Calculated properties

Calculations on W2NbGe2Si4 in Fmm2, orthorhombic (ε_[010] = -0.75%, uniaxial) with DFT-r2SCAN yield a d_max from Si to its first coordination shell of 2.710 angstrom and a mean lateral strain ε_lat of 0.146 %.